Computed values

With r²SCAN+rVV10 with HSE06 band edges, we obtain for Fe on Mg's site in AgMg2InSe4 (space group I-42m) a ZPL position for electron capture by a center of charge +1 of 1.29 eV, a Franck–Condon shift for electron capture at charge +1 of 0.20 eV, a mean phonon energy Eph for capture of an electron by the +1 charge state of 26 meV, a lower bound on the HR factor for electron capture at charge +1 of 7.7, a classical CC-diagram barrier to nonradiative electron trapping by a defect of charge +1 of 1.51 eV and a vertical emission energy for radiative electron capture by the +1 state of 1.09 eV.

Calculations on N on Al's site in GaAl3N4 (space group Pm) (site 1b at 1.0 0.5 0.5) with r²SCAN with HSE06 band edges yield a ZPL position for electron capture by a center of charge +1 of 2.70 eV, a Franck–Condon shift for electron capture at charge +1 of 0.90 eV, a mean phonon energy Eph for capture of an electron by the +1 charge state of 59 meV, a lower bound on the HR factor for electron capture at charge +1 of 15.4, a classical CC-diagram barrier to nonradiative electron trapping by a defect of charge +1 of 0.89 eV and a vertical emission energy for radiative electron capture by the +1 state of 1.79 eV.

Calculations on an Y-for-Ba substitution (YBa) in Ba1 Mo4 O16 P2 (space group I-42m, #121) with r²SCAN with HSE06 band edges (remark: further charges may be stable) yield a ZPL position for hole capture by a center of charge 0 of 1.64 eV, a Franck–Condon relaxation energy on hole trapping by the 0 charge state of 0.72 eV, an average phonon energy for hole capture in charge state 0 of 87 meV, a lower bound on the HR factor for hole capture at charge 0 of 8.3, a classical barrier height Eb for nonradiative h⁺ capture at q = 0 of 0.29 eV and a free-to-bound emission peak (radiative hole capture, initial q = 0) of 0.92 eV.

Calculations on In on Sb's site in InSbO4 (space group P21/c) with r²SCAN with HSE06 band edges (remark: further charges may be stable) yield a ZPL position for electron capture by a center of charge -1 of 1.09 eV, a Franck–Condon shift for electron capture at charge -1 of 1.06 eV, a mean phonon energy Eph for capture of an electron by the -1 charge state of 46 meV, a lower bound on the HR factor for electron capture at charge -1 of 23.1 and a classical CC-diagram barrier to nonradiative electron trapping by a defect of charge -1 of 0.00 eV.

Calculations on C on P's site in BaCaMgAsP (space group Cmc21) with r²SCAN+rVV10 with HSE06 band edges yield a ZPL position for electron capture by a center of charge 0 of 0.67 eV, a Franck–Condon shift for electron capture at charge 0 of 0.33 eV, a mean phonon energy Eph for capture of an electron by the 0 charge state of 24 meV, a lower bound on the HR factor for electron capture at charge 0 of 13.6, a classical CC-diagram barrier to nonradiative electron trapping by a defect of charge 0 of 0.08 eV and a vertical emission energy for radiative electron capture by the 0 state of 0.34 eV.

Calculations on Mg on C's site in C (space group Fd-3m) with HSE06 yield a ZPL position for hole capture by a center of charge -2 of 3.00 eV and an average phonon energy for hole capture in charge state -2 of 140 meV.

Calculations on a Li interstitial (Li_i) in cation-ordered rock-salt Li3NbO4 with r²SCAN with HSE06 band edges (remark: further charges may be stable) yield a ZPL position for hole capture by a center of charge 0 of 4.58 eV, a Franck–Condon relaxation energy on hole trapping by the 0 charge state of 1.05 eV, an average phonon energy for hole capture in charge state 0 of 74 meV, a lower bound on the HR factor for hole capture at charge 0 of 14.3, a classical barrier height Eb for nonradiative h⁺ capture at q = 0 of 2.94 eV and a free-to-bound emission peak (radiative hole capture, initial q = 0) of 3.52 eV.

Calculations on a Mg interstitial (Mg_i) in Mg2 O7 V2 (space group P-1, #2) with r²SCAN with HSE06 band edges (remark: further charges may be stable) yield a ZPL position for hole capture by a center of charge +1 of 2.72 eV and a photoluminescence linewidth at 300 K for recombination of a valence-band hole with the defect in charge state +1 of 0.73 eV.

With r²SCAN+rVV10 with HSE06 band edges, we obtain for Li on Mg's site in LiMg2InSe4 (space group Pmn21) a ZPL position for electron capture by a center of charge 0 of 2.28 eV, a Franck–Condon shift for electron capture at charge 0 of 0.55 eV, a mean phonon energy Eph for capture of an electron by the 0 charge state of 28 meV, a lower bound on the HR factor for electron capture at charge 0 of 19.4, a classical CC-diagram barrier to nonradiative electron trapping by a defect of charge 0 of 1.37 eV and a vertical emission energy for radiative electron capture by the 0 state of 1.73 eV.

With DD-RSH-CAM, we obtain for a Sc-for-C substitution (ScC) in 4H-SiC (site 2b at 1/3 2/3 0.44) (remark: further charges may be stable) a ZPL position for hole capture by a center of charge -1 of 3.05 eV, a Franck–Condon relaxation energy on hole trapping by the -1 charge state of 0.43 eV, an average phonon energy for hole capture in charge state -1 of 48 meV, a lower bound on the HR factor for hole capture at charge -1 of 9.1, a classical barrier height Eb for nonradiative h⁺ capture at q = -1 of 3.96 eV and a free-to-bound emission peak (radiative hole capture, initial q = -1) of 2.62 eV.

With r²SCAN with HSE06 band edges, we obtain for a Ta-for-Ti substitution (TaTi) in Ba1 F6 Ti1 (space group R-3m, #166) (remark: further charges may be stable; Its formation energy is below zero at every Fermi level, so either the crystal takes up this defect in bulk, or a competing phase that would limit it isn't listed) a ZPL position for hole capture by a center of charge 0 of 5.16 eV, a Franck–Condon relaxation energy on hole trapping by the 0 charge state of 1.34 eV, an average phonon energy for hole capture in charge state 0 of 57 meV, a lower bound on the HR factor for hole capture at charge 0 of 23.4, a classical barrier height Eb for nonradiative h⁺ capture at q = 0 of 2.71 eV and a free-to-bound emission peak (radiative hole capture, initial q = 0) of 3.82 eV.

With r²SCAN with HSE06 band edges, we obtain for a missing Hf atom (VHf) in Hf1 O7 Si2 Sn1 (space group C2, #5) (remark: further charges may be stable) a ZPL position for electron capture by a center of charge -3 of 1.67 eV, a Franck–Condon shift for electron capture at charge -3 of 0.99 eV, a mean phonon energy Eph for capture of an electron by the -3 charge state of 73 meV, a classical CC-diagram barrier to nonradiative electron trapping by a defect of charge -3 of 0.12 eV, a vertical emission energy for radiative electron capture by the -3 state of 0.68 eV and an emission linewidth at 300 K for electron capture by the -3 charge state of 0.67 eV.